First-principles data

Task: estimate the r²SCAN+rVV10 result for Cu4IBr2Cl (P-42m).
Answer: unit cell volume 179.4 Å³ and number of formula units Z 1

Task: estimate the BEEF-vdW result for SrPb4Se2S3 (Immm, no. 71).
Answer: cell volume V (Z = 2) 584.3 Å³

Q: What does rev-vdW-DF2 give for TaPt4S7Se3 (P3m1, no. 156)?
A: The volume of the conventional unit cell (15 atoms) is 293.3 Å³.

Task: estimate the r²SCAN+D4 result for VGaSi (Cmcm, no. 63).
Answer: cell volume (12 atoms) 160.6 Å³

Q: What does HSE give for InSiS (R-3m)?
A: The volume of the unit cell (hexagonal axes, Z = 6) is 468.9 Å³.

Task: estimate the GGA-PBEsol result for δ′-NbN.
Answer: cell volume V (Z = 2) 41.78 Å³

Q: What does SevenNet-l3i5 (machine-learned potential) give for Ru2AuAl3 (Cmmm, no. 65)?
A: The volume of the conventional unit cell (12 atoms) is 173.2 Å³.

Task: estimate the r²SCAN result for Ca2CrH6 (Fm-3m, no. 225).
Answer: unit-cell volume (36 atoms) 371.5 Å³

Task: estimate the r²SCAN result for NaAlTe2 (I-42d).
Answer: unit cell volume (Z = 4) 542.1 Å³

Task: estimate the N12 result for YSi2 (Fm-3m, no. 225).
Answer: unit cell volume 260.4 Å³ and number of atoms in the cell 12

Task: estimate the r²SCAN result for Sr2Au2Zn (C2/m, no. 12).
Answer: volume of the conventional unit cell (20 atoms) 525.0 Å³ and volume per atom 26.25 Å³

Task: estimate the r²SCAN+U result for AgMgVCl6 (P-31c).
Answer: unit cell volume (18 atoms) 407.3 Å³

Q: What does r²SCAN+rVV10 give for Bi(SH)S (Pnma, no. 62)?
A: The volume of the conventional unit cell is 336.0 Å³ and the number of formula units Z is 4.

Task: estimate the GGA-PBE result for MgCuGe (P4/nmm, no. 129).
Answer: unit cell volume (6 atoms) 101.1 Å³

Q: What does r²SCAN+rVV10 give for Ca4LaAsTe4 (I4/m, no. 87)?
A: The cell volume V (20 atoms) is 628.8 Å³.

Q: What does GGA-PBEsol give for MgZr2O5 (Cmcm, no. 63)?
A: The volume of the conventional unit cell is 427.9 Å³ and the number of formula units Z is 4.

Q: What does HSE06+D3 give for GaYN2 (P-3m1, no. 164)?
A: The cell volume V is 112.7 Å³, the number of atoms in the cell is 8 and the volume per atom is 14.09 Å³.

Q: What does r²SCAN give for Hf2Co3NiSi4 (C222, no. 21)?
A: The unit cell volume (Z = 2) is 262.6 Å³.

Task: estimate the GGA-PBE result for SrCaSn (Pnma, no. 62).
Answer: cell volume V 424.3 Å³, number of atoms in the cell 12 and volume per atom 35.36 Å³

Task: estimate the r²SCAN+rVV10 result for BaMgAs2S5 (C2, no. 5).
Answer: unit cell volume (Z = 2) 474.5 Å³ and volume per atom 26.36 Å³

Q: What does PET-OMat-S (machine-learned potential) give for TaV2N (C2/m, no. 12)?
A: The volume of the unit cell is 100.1 Å³, the number of formula units Z is 2 and the volume per atom is 12.51 Å³.

Q: What does r²SCAN give for GeS (P63/mmc, no. 194)?
A: The cell volume V (Z = 2) is 80.73 Å³ and the volume per atom is 20.18 Å³.

Task: estimate the r²SCAN result for KLaTe2 (R-3m).
Answer: unit cell volume (hexagonal axes, 12 atoms) 471.5 Å³

Task: estimate the HSE result for AuScO2 (R-3m, no. 166).
Answer: cell volume (hexagonal axes, 12 atoms) 165.9 Å³ and volume per atom 13.82 Å³

Task: estimate the r²SCAN result for ThCo4B (P6/mmm, no. 191).
Answer: unit-cell volume 151.6 Å³ and number of atoms in the cell 12

Task: estimate the GGA-PBEsol result for Zr2Rh2AsP (P-4m2, no. 115).
Answer: volume of the unit cell 106.7 Å³, number of formula units Z 1 and volume per atom 17.78 Å³

Task: estimate the r²SCAN result for Ge5Si3 (P3m1, no. 156).
Answer: unit cell volume (8 atoms) 173.9 Å³ and volume per atom 21.74 Å³

Task: estimate the GGA-PBE result for Cs2H2SeSO8 (Pc, no. 7).
Answer: volume of the conventional unit cell 525.8 Å³ and number of formula units Z 2

Task: estimate the revPBE result for Ba2GdInSe5 (Cmc21, no. 36).
Answer: unit cell volume (36 atoms) 1159 Å³ and volume per atom 32.20 Å³

Task: estimate the r²SCAN result for Co3PdNi3 (I4mm, no. 107).
Answer: cell volume V (14 atoms) 158.6 Å³ and volume per atom 11.33 Å³

Task: estimate the GGA-PBEsol result for HfZr2N3 (Immm).
Answer: unit-cell volume (12 atoms) 139.8 Å³

Task: estimate the r²SCAN result for Ce3HfO8 (C2/m, no. 12).
Answer: unit cell volume (24 atoms) 305.3 Å³